Simulation summary

Q: What does r²SCAN+U give for the lead copper oxide PbCu2O2 in No. 15?
A: The crystallographic density Dx is 8.06 g/cm3 and the decomposition energy (negative if stable) is 1 meV/atom.

Task: estimate the r²SCAN result for the cesium rubidium oxide Cs14Rb4O7 in No. 147.
Answer: crystallographic density Dx 3.02 g/cm3, decomposition energy (negative if stable) 46 meV/atom, E_coh 2.20 eV per atom and DOS(EF) 0.24 per eV per atom

Q: What does r²SCAN give for intermetallic Nb6CoRh in No. 200 (superlattice, 1/1 stacking)?
A: The crystallographic density Dx is 8.982 g/cm3, the nearest-neighbor distance averaged over all atoms is 2.614 Å, the a-axis length is 5.104 Å, the average distance from Rh to its 12 nearest neighbors is 2.857 Å and the average distance from Co to its 12 nearest neighbors is 2.849 Å.

Q: What does r²SCAN give for ordered Al0.5Ga0.5As0.5Sb0.5 in No. 160?
A: The crystallographic density Dx is 4.660 g/cm3, the nearest-neighbor distance averaged over all atoms is 2.518 Å, the a-axis length is 4.197 Å, the unit-cell edge length c is 20.56 Å and the average distance from the Ga site to its 4 nearest neighbors is 2.568 Å.

Task: estimate the r²SCAN result for Li5PSe in No. 123.
Answer: crystallographic density Dx 2.263 g/cm3, nearest-neighbor distance averaged over all atoms 2.568 Å, a-axis length 4.155 Å, unit-cell edge length c 6.148 Å and average distance from the Se site to its 8 nearest neighbors 2.545 Å

Q: What does r²SCAN give for SrRhP in P213?
A: The crystallographic density Dx is 5.79 g/cm3, the decomposition energy (negative if stable) is -124 meV/atom, the E_coh is 4.70 eV per atom and the DOS(EF) is 0.22 per eV per atom.

Task: estimate the rev-vdW-DF2 result for KSbP2Se6 in No. 4.
Answer: crystallographic density Dx 4.26 g/cm3 and decomposition energy (negative if stable) -22 meV/atom

Q: What does r²SCAN give for Sc2InN3 in I4/mmm?
A: The crystallographic density Dx is 5.78 g/cm3, the decomposition energy (negative if stable) is 95 meV/atom and the E_coh is 5.53 eV per atom.